DFT results

Formula	Symmetry	Case	Functional	Remark	Highest phonon wavenumber at q = 0 (without LO–TO splitting) [cm-1]
Cs<sub>2</sub>F<sub>6</sub>Pd	P-3m1, #164	under 20 GPa pressure	DFT-r2SCAN	without LO-TO splitting	647
In<sub>2</sub>Sc<sub>3</sub>Te<sub>6</sub>	C2/m, #12	-	PET-OMat-S (machine-learned potential)	without LO-TO splitting	233
lithium orthotitanate (Li<sub>4</sub>TiO<sub>4</sub>)	Cmcm, #63	-	DFT-r2SCAN	without LO-TO splitting	766
MoS<sub>4</sub>V	Pm, #6	using the ZrMoS<sub>4</sub> cell parameters	HSE06+D3(BJ)	without LO-TO splitting	410
H<sub>6</sub>LaRh	R-3m, #166	-	DFT-r2SCAN	without LO-TO splitting	2012
CInNbTa	P-3m1, #164	-	DFT-PBEsol	without LO-TO splitting	677
AlIn<sub>5</sub>P<sub>6</sub>	C2/m, #12	-	PET-MAD-S 1.6 (machine-learned potential)	without LO-TO splitting	288
LaHfSbO6	P312	-	SevenNet-0+D3(BJ) (machine-learned potential)	without LO-TO splitting	642
Ca3SeC3	P-6m2	-0.75% uniaxial strain along [0001]	DFT-PBEsol	without LO-TO splitting	1730
AuCaMgSi<sub>2</sub>	I-4m2, #119	-	DFT-PBEsol	without LO-TO splitting	457
CaLa<sub>2</sub>Zn<sub>3</sub>	P4/mmm, #123	-	PET-MAD-S 1.6 (machine-learned potential)	without LO-TO splitting	164
SnZnTe2	P3m1	-	rVV10	without LO-TO splitting	193